DFT results

Zr4TaC5 (I4/m)
functional: GGA-PBEsol
single-crystal elastic constant C33: 548.9 GPa
single-crystal elastic constant C44: 172.3 GPa
Hill-averaged Poisson ratio: 0.204
longitudinal sound speed in the polycrystalline material: 7.906 km s⁻¹
polycrystalline shear wave velocity: 4.821 km s⁻¹
elastic Debye temperature θD: 686.6 K

corundum (Al2O3)
functional: r2SCANh
single-crystal elastic constant C33: 517 GPa
single-crystal elastic constant C44: 154 GPa
single-crystal elastic constant C66: 172 GPa
experimental value: C33 = 499.11 GPa (trigonal, single crystal, 300 K), C44 = 146 GPa (sapphire, 293 K), C66 = 167 GPa (trigonal, single crystal)

V6O13 (C2/m)
functional: r²SCAN
single-crystal elastic constant C33: 270 GPa
single-crystal elastic constant C44: 63.9 GPa
single-crystal elastic constant C66: 55.6 GPa

Mg3Se2Te (I-4m2)
functional: GGA-PBEsol
single-crystal elastic constant C33: 51.20 GPa
single-crystal elastic constant C44: 19.34 GPa
Hill-averaged Poisson ratio: 0.359
longitudinal sound speed in the polycrystalline material: 4.204 km s⁻¹
polycrystalline shear wave velocity: 1.971 km s⁻¹
elastic Debye temperature θD: 216.5 K

IrRh2Ga3 (P4/mmm)
functional: GGA-PBEsol
single-crystal elastic constant C33: 292.6 GPa
single-crystal elastic constant C44: 76.87 GPa
unscreened plasma energy averaged over polarisation directions: 4.738 eV
ab-plane unscreened plasma frequency: 4.829 eV
free-carrier plasma energy in the c direction: 4.552 eV
(ρλ)_avg over directions: 17.07 10⁻¹⁶ Ω m²

IrZn2Ge (P63/mmc)
functional: GGA-PBEsol
single-crystal elastic constant C33: 261.7 GPa
single-crystal elastic constant C44: 44.32 GPa
Hill-averaged Poisson ratio: 0.337
longitudinal sound speed in the polycrystalline material: 4.613 km s⁻¹
polycrystalline shear wave velocity: 2.286 km s⁻¹
elastic Debye temperature θD: 308.1 K

rock-salt MgS (Fm-3m)
functional: BEEF-vdW
single-crystal elastic constant C33: 137 GPa
single-crystal elastic constant C44: 57.1 GPa
single-crystal elastic constant C66: 57.1 GPa

NbAuB (P-62m)
functional: GGA-PBEsol
single-crystal elastic constant C33: 301.4 GPa
single-crystal elastic constant C44: 128.9 GPa
Hill-averaged Poisson ratio: 0.327
longitudinal sound speed in the polycrystalline material: 5.402 km s⁻¹
polycrystalline shear wave velocity: 2.742 km s⁻¹
elastic Debye temperature θD: 386.8 K

hexagonal CrH (P63/mmc)
functional: B3LYP
single-crystal elastic constant C33: 143 GPa
single-crystal elastic constant C44: 51.8 GPa
single-crystal elastic constant C66: 66.7 GPa

Rh8Li3ZnGe4 (I4/mmm)
functional: GGA-PBEsol
single-crystal elastic constant C33: 236.4 GPa
single-crystal elastic constant C44: 75.75 GPa
Hill-averaged Poisson ratio: 0.286
longitudinal sound speed in the polycrystalline material: 5.288 km s⁻¹
polycrystalline shear wave velocity: 2.894 km s⁻¹
elastic Debye temperature θD: 409.4 K

marcasite-type FeSe2
functional: r2SCAN+rVV10
single-crystal elastic constant C33: 254 GPa
single-crystal elastic constant C44: 80.2 GPa
single-crystal elastic constant C66: 122 GPa

bütschliite K2Ca(CO3)2
functional: vdW-DF3-opt2
single-crystal elastic constant C33: 54.6 GPa
single-crystal elastic constant C44: 12.6 GPa
single-crystal elastic constant C66: 43.6 GPa

Na2CuSnCl6 (R3)
functional: GGA-PBEsol
single-crystal elastic constant C33: 49.91 GPa
single-crystal elastic constant C44: 13.08 GPa
Hill-averaged Poisson ratio: 0.348
longitudinal sound speed in the polycrystalline material: 4.034 km s⁻¹
polycrystalline shear wave velocity: 1.947 km s⁻¹
elastic Debye temperature θD: 227.7 K

CaPtFeSi2 (I-4m2)
functional: HSE
single-crystal elastic constant C33: 217.3 GPa
single-crystal elastic constant C44: 85.68 GPa
Hill-averaged Poisson ratio: 0.214
longitudinal sound speed in the polycrystalline material: 5.928 km s⁻¹
polycrystalline shear wave velocity: 3.576 km s⁻¹
elastic Debye temperature θD: 467.2 K

ReCo3 (P63/mmc), lattice parameters set to ReIr3 values
functional: GGA-PBEsol
single-crystal elastic constant C33: 206.3 GPa
single-crystal elastic constant C44: 61.34 GPa
maximum atom-resolved spin moment: 0.828 μB
Hill-averaged Poisson ratio: -0.044
longitudinal sound speed in the polycrystalline material: 3.316 km s⁻¹
polycrystalline shear wave velocity: 2.394 km s⁻¹

NaCl-type RbI
functional: vdW-DF3-opt2
single-crystal elastic constant C33: 33.1 GPa
single-crystal elastic constant C44: 2.6 GPa
single-crystal elastic constant C66: 2.6 GPa
experimental value: C44 = 2.8 GPa (295 K)

spinel MnFe2O4 (Fd-3m)
functional: r²SCAN
single-crystal elastic constant C33: 226 GPa
single-crystal elastic constant C44: 81.6 GPa
single-crystal elastic constant C66: 81.6 GPa

Sc2CuIn3 (P3m1)
functional: GGA-PBEsol
single-crystal elastic constant C33: 105.1 GPa
single-crystal elastic constant C44: 53.31 GPa
Hill-averaged Poisson ratio: 0.264
longitudinal sound speed in the polycrystalline material: 4.491 km s⁻¹
polycrystalline shear wave velocity: 2.544 km s⁻¹
elastic Debye temperature θD: 306.7 K

BaAl2Ge2O8 (P-3)
functional: GGA-PBEsol
single-crystal elastic constant C33: 110.3 GPa
single-crystal elastic constant C44: 25.00 GPa
Hill-averaged Poisson ratio: 0.334
longitudinal sound speed in the polycrystalline material: 5.693 km s⁻¹
polycrystalline shear wave velocity: 2.845 km s⁻¹
elastic Debye temperature θD: 380.4 K

NbReSeTe3 (P3m1)
functional: rVV10
single-crystal elastic constant C33: 64.34 GPa
single-crystal elastic constant C44: 13.50 GPa
Hill-averaged Poisson ratio: 0.298

Mo4W5 (P-3m1), lattice parameters set to Ta4W5 values
functional: r²SCAN
single-crystal elastic constant C33: 373.0 GPa
single-crystal elastic constant C44: 132.0 GPa
Hill-averaged Poisson ratio: 0.284
longitudinal sound speed in the polycrystalline material: 5.222 km s⁻¹
polycrystalline shear wave velocity: 2.868 km s⁻¹
elastic Debye temperature θD: 372.6 K

Y2Pt6Si (R-3m)
functional: GGA-PBEsol
single-crystal elastic constant C33: 267.5 GPa
single-crystal elastic constant C44: 53.20 GPa
Hill-averaged Poisson ratio: 0.345
longitudinal sound speed in the polycrystalline material: 4.356 km s⁻¹
polycrystalline shear wave velocity: 2.121 km s⁻¹
elastic Debye temperature θD: 274.6 K